Calculated properties

When Ca₃Rh(CN)₃ (#176) is calculated with r2SCAN, the compression modulus is 70 GPa.
We ran SCAN+rVV10 on a 2D form of MgV₂Cl₆ (#12) (1 layer) (remark: not the ground state) and found that its surface IP is 5.41 eV.
We ran r2SCAN on Ba2Au2GaSn (Pmc21) (1 + 1 superlattice) and found that its average distance from Ga to its 4 nearest neighbors is 2.890 Å.
When Zr₅TaSb₃ (#71) is calculated with r2SCAN, the modulus of elasticity in shear is 41 GPa and the E is 110 GPa.
We ran r2SCAN on NbSe₄ (#124) and found that its enthalpy of formation is -0.60 eV per atom.
When WAlB₄ (#191) is calculated with r2SCAN, the enthalpy of formation is -0.08 eV per atom.
When antiperovskite Ca₃BiN is calculated with r²SCAN shifted to the HSE06 gap+SOC, the long-wavelength refractive index is 3.10, the ion-clamped dielectric constant is 9.60, the 589 nm refractive index is 3.38, the energy at which direct absorption first reaches 1 per micrometre is 0.73 eV, the theoretical absorption onset relative to the band gap is 0.02 eV and the energy at which direct absorption first reaches 10 per micrometre is 1.87 eV.
We ran r²SCAN+rVV10 on a film of cubic CoO(100) on orthorhombic FeSe₂(101) and found that its work of separation is 0.985 J m⁻², its shortest film–substrate distance is 2.48 Å and its potential step due to the interface dipole is -0.820 eV.
We ran PET-OMat-S (machine-learned potential) on LaSc₃O₆ (#148) and found that its frequency of the lowest Γ-point optical mode (negative values denote imaginary frequencies) is 73.59 1/cm, its Tr(κL)/3 at 300 K is 3.588 W/(m K), its lattice thermal conductivity κ⊥ (normal to c) at 300 K is 3.944 W/(m K), its lattice thermal conductivity parallel to c (300 K) is 2.875 W/(m K) and its average lattice thermal conductivity of the isotopically pure crystal at 300 K is 3.588 W/(m K).
We ran r²SCAN0 on CaB₆ (calcium hexaboride) (#221) and found that its polycrystalline shear modulus G is 96.8 GPa, its Young's modulus of a randomly oriented polycrystal is 242 GPa, its polycrystalline Poisson's ratio ν is 0.247, its single-crystal elastic constant C11 is 471 GPa, its single-crystal elastic constant C12 is 3.5 GPa and its single-crystal elastic constant C13 is 3.5 GPa. When CaB6 (Pm-3m) is measured, the Young's modulus is 451.11 GPa (293 K).
We ran r2SCAN on YInSe3 (Pnma) and found that its frequency of the lowest Γ-point optical mode (negative values denote imaginary frequencies) is -39.23 1/cm, its average ε∞ is 9.078 and its n∞ (orientational average) is 3.013.
When Ta₂IrB₂ (#127) is calculated with r2SCAN, the volumetric mass density is 16.03 g/cc, the formation energy ΔEcp relative to the most competing phases is 59 meV atom⁻¹, the energy of cohesion is 7.85 eV per atom and the density of states at the Fermi energy is 0.54 per eV per atom.
When TlCuZrTe2S (Cmcm) is calculated with r²SCAN+rVV10, the g(EF) is 0.015 per eV per atom.
When SrCaH₄ (#62) is calculated with HSE06, the theoretical band gap is 4.06 eV.
When Hg₃STe₂ (#156) is calculated with HSE12s+SOC (remark: doubtful: the k-points may have missed a band edge, or a crossing of bands), the theoretical minimum vertical band gap is 0.355 eV.
We ran r2SCAN on ScTiSb (#139) and found that its Sb 5p PDOS per atom integrated over occupied states is 4.0 and its EF-referenced center of mass of the occupied Sb 5p partial DOS is -3.48 eV.